{"compound": "ScMgPdAg", "space_group": "#216", "method": "r2SCAN", "bulk modulus B0 [GPa]": 96}
{"compound": "wurtzite gallium(III) nitride", "system": "C–C complex (C(N)–C(N))", "method": "HSE06", "remark": "C_N–C_N(+4) may not be converged; the host may rearrange around C_N–C_N(+4)", "(4+/2+) transition level above the valence band [eV]": 0.33, "(4+/2+) transition level below the conduction band [eV]": 2.87}
{"compound": "IrAuB", "space_group": "#70", "method": "r2SCAN", "N(EF) including spin-orbit coupling [per eV per atom]": 0.19}
{"compound": "NiIn6", "space_group": "#123", "method": "r2SCAN", "worst-axis ρ0λ [×10⁻¹⁶ Ω m²]": 10.5}
{"compound": "zinc antimonate", "space_group": "#162", "method": "r2SCAN", "slope of Eg versus pressure [meV/GPa]": 36.8, "calculated band gap volume deformation potential [eV]": -4.90, "calculated rate of change of the minimum vertical gap with the natural logarithm of volume [eV]": -4.30, "bulk modulus (K) [GPa]": 133}
{"compound": "Eu3SbO7", "space_group": "Cmcm", "method": "r2SCAN", "electron occupation of the 5p subshell per antimony atom": 1.1, "band center ε_5p − E_VBM of occupied Sb states [eV]": -5.20, "electron occupation of the 2p subshell per oxygen atom": 4.9, "band center ε_2p − E_VBM of occupied O states [eV]": -2.79}
{"compound": "V4AuGeN2", "space_group": "#187", "method": "r2SCAN", "magnetic ordering (Curie) temperature [K]": 360, "T_ord (mean field) [K]": 540, "θCW [K]": -736, "magnon band width [meV]": 427}
{"compound": "Fe2Ga2S5", "space_group": "P-3m1", "method": "r2SCAN+rVV10", "remark": "not the ground state", "average volume per atom [Å³ per atom]": 19}
{"compound": "Sr2Cr3As2O2", "space_group": "#139", "system": "(116) facet, outermost layer 0.5 Cr (out of Cr3As2), subsurface a half layer of Sr2O2 and Cr3As2", "method": "r2SCAN", "electron work function [eV]": 3.5}
{"compound": "Sr4GdBiO8", "space_group": "P2/m", "method": "r2SCAN", "conduction-band effective mass [m₀]": 0.65}
{"compound": "Sr3AgIn", "space_group": "#63", "method": "r2SCAN", "worst-axis ρ0λ [×10⁻¹⁶ Ω m²]": 31.4}
{"compound": "K7O2Cl3", "space_group": "#139", "method": "r2SCAN+rVV10", "density-of-states mass of conduction electrons [m₀]": 0.49, "conduction-band effective DOS at room temperature [cm^-3]": 8.7e+18, "ΔE to next CB [eV]": 0.79, "effective mass (holes) [m₀]": 1.8, "DOS effective mass m*_DOS (holes) [m₀]": 5.4, "effective density of states at the valence band edge at room temperature [cm^-3]": 3.1e+20}
{"compound": "Eu3MnO6", "space_group": "#148", "method": "r2SCAN+U", "nearest-neighbour bond length d(Mn–O) [Å]": 1.93, "nearest-neighbour bond length d(Eu–O) [Å]": 2.32}
{"compound": "CoPd2Ni2", "space_group": "#107", "method": "HSE06", "DOS near EF (about ±0.2 eV) [states/eV per atom]": 0.442, "spin polarisation of the electronic states near the Fermi level [%]": -52.67, "maximum local spin moment [μB]": 2.257}
{"compound": "Ba3Cr2PuO9", "space_group": "#164", "method": "r2SCAN+U", "average Bader volume per Ba atom [Å³]": 21.1, "average Bader volume per Cr atom [Å³]": 7.8, "average Bader volume per Pu atom [Å³]": 13.4, "average Bader volume per O atom [Å³]": 12.3}
{"compound": "PtGa2 on Si(111)", "method": "r2SCAN with HSE06 band edges", "remark": "this method failed its lab check", "barrier height ΦBn [eV]": 0.72, "barrier height ΦBp [eV]": 0.39}
{"compound": "RbNa(NH2)2", "space_group": "#62", "method": "r2SCAN+rVV10 shifted to the HSE06 gap", "photon energy at which the direct absorption coefficient reaches 1 μm⁻¹ [eV]": 3.72, "calculated absorption onset energy minus bandgap [eV]": 0.16, "photon energy at which the direct absorption coefficient reaches 10 μm⁻¹ [eV]": 5.83, "optical absorption coefficient for vertical transitions at a wavelength of 589 nm [per μm]": 0.00, "ideal solar cell efficiency for a 0.5 μm thick absorber with direct absorption only [%]": 0.6}
{"compound": "BiNiO(AsO4)", "space_group": "#2", "system": "(100) facet, outermost layer BiO, subsurface O", "method": "r2SCAN+U", "site-projected magnetic moment of the outermost Ni atoms [μB]": 1.67}
{"compound": "La3Pd2Al4", "space_group": "C2/m", "method": "r2SCAN", "elastic constant C46 [GPa]": -1.4}
{"compound": "dicobalt nitride", "space_group": "#136", "method": "PBEsol+DMFT", "maximum long-time d-shell magnetic moment in the paramagnetic phase [μB]": 0.303, "largest equal-time local magnetic moment of any d shell [μB]": 1.558, "quasiparticle mass enhancement": 1.671}
{"compound": "Ca3PbTe4", "space_group": "Pmmm", "method": "r2SCAN+rVV10", "ΔE_hull [meV atom⁻¹]": 12, "atomization energy per atom [eV/atom]": 4.03, "theoretical density [g cm⁻³]": 5.32, "heat of formation with spin-orbit effects included [eV/atom]": -1.524}
{"compound": "YCuMgSe3", "space_group": "#11", "method": "r2SCAN", "Vzz(Mg) [×10²¹ V/m²]": -0.47, "(Vxx − Vyy)/Vzz at the Mg site": 0.08, "magnitude of e²qQ/h at the Mg site [MHz]": 2.26, "highest-frequency Mg NQR line [MHz]": 0.677}
{"compound": "CsRb2K2H5", "space_group": "#12", "method": "SevenNet-l3i5 (machine-learned potential)", "bulk modulus B0 [GPa]": 18}
{"compound": "BaAu2Al", "space_group": "#62", "method": "r2SCAN", "CIELAB lightness": 80, "CIELAB a*": -3, "colour coordinate b*": 7, "CIELAB chroma C*": 7}